{"formula": "ZrNb2WN4", "sg": "P3m1", "case": "(11-20)-oriented surface, t_film = 7.4 Å", "xc": "optPBE-vdW", "remark": "doubtful: it includes the strain energy of another functional's geometry", "surface energy [J/m2]": 2.25}
{"formula": "TaPd8", "sg": "I4/mmm", "xc": "r²SCAN", "volume [Å³/atom]": 15.0}
{"formula": "ZrNiCuAl", "sg": "P-6m2", "xc": "r²SCAN+SOC", "density of states within about 0.2 eV of the Fermi level [states/eV per atom]": 0.579}
{"formula": "LaNiF5", "sg": "C2/c", "xc": "r²SCAN+U", "mean phonon frequency (La) [cm-1]": 144, "mean phonon frequency (Ni) [cm-1]": 236, "mean phonon frequency (F) [cm-1]": 258}
{"formula": "chromium(II) bromide", "sg": "C2/m", "case": "(001)-oriented surface, outermost layer Br, subsurface Cr, from the bulk band edges", "xc": "HSE06", "surface electron affinity [eV]": 3.48}
{"formula": "Au2Al2SeTe3", "sg": "P3m1", "xc": "rMS-RPBEl", "remark": "doubtful: it includes the strain energy of another functional's geometry", "formation energy [eV/atom]": -0.13}
{"formula": "Rb2K2OsO4", "sg": "C2/m", "case": "189Os Mössbauer resonance", "xc": "r²SCAN", "isomer shift against a source of ¹⁸⁹Ir (Os) [mm/s]": -1.99}
{"formula": "NiPd3", "sg": "P4/mmm", "xc": "r²SCAN", "net magnetic moment [μB/atom]": 0.48}
{"formula": "ZrTaRu2", "sg": "Fm-3m", "xc": "r²SCAN", "mean spins with what they induce (Ru) [μB]": 0.16}
{"formula": "CuBeSe2", "sg": "I-42d", "case": "-1% [110] uniaxial strain", "xc": "r²SCAN", "mean transverse strain [%]": 0.361}
{"formula": "Tl3LaO6", "sg": "P2_1/m", "xc": "r²SCAN", "mean Bader basin volume (Tl) [Å³]": 16.0, "mean Bader basin volume (La) [Å³]": 17.3, "mean Bader basin volume (O) [Å³]": 13.0}
{"formula": "Al4Si4As3P", "sg": "Cm", "xc": "r²SCAN+D3(BJ)", "volume [Å³/atom]": 21.4}